Simulation summary

Task: estimate the r2SCAN meta-GGA result for LiTbO2 (space group Pnma, #62).
Answer: electrons per atom (filled shells, Tb 5d) 1.3, band centre from the valence band top (filled shells, Tb 5d) -1.84 eV, electrons per atom (filled shells, O 2p) 5.0 and band centre from the valence band top (filled shells, O 2p) -1.20 eV

Task: estimate the r2SCAN meta-GGA result for Pt8In2Bi (space group P4/mmm).
Answer: states at Fermi level with spin-orbit coupling 0.41 per eV per atom

Q: What does r2SCAN+U give for FeSc2GaO6 (space group Ibca, #73)?
A: The largest atomic moment is 3.98 μB, the magnetisation is 0.00 T and the lead of parallel spins over the best other order is -9.5 meV per magnetic atom.

Q: What does r2SCAN meta-GGA give for Li2CuSn (space group F-43m, #216)?
A: The density is 5.32 g/cm³, the energy above competing phases is -11 meV/atom, the cohesive energy is 2.91 eV/atom and the states at Fermi level is 0.25 per eV per atom.

Task: estimate the r2SCAN+rVV10 result for KInBr3 (space group P-3, #147).
Answer: mean Bader charge (K) 0.86 e, mean Bader charge (In) 1.08 e and mean Bader charge (Br) -0.65 e

Task: estimate the PBEsol+D4 result for CsNaH2 (space group R3m, #160).
Answer: static permittivity 11.4

Task: estimate the r2SCAN meta-GGA result for Ni9CuZn2 (space group P4/mmm, #123).
Answer: electrons per atom (filled shells, Ni 3d) 8.9, band centre from the Fermi level (filled shells, Ni 3d) -1.90 eV, electrons per atom (filled shells, Cu 3d) 9.7, band centre from the Fermi level (filled shells, Cu 3d) -3.18 eV, electrons per atom (filled shells, Zn 3d) 10 and band centre from the Fermi level (filled shells, Zn 3d) -7.31 eV

Q: What does r2SCAN meta-GGA give for AgSO3F (space group P2_1, #4)?
A: The electron Frohlich coupling is 3.76, the electron polaron binding is 117 meV, the electron polaron mass is 1.3 m_e, the hole Frohlich coupling is 12.2 and the mean longitudinal polar phonon is 29 meV.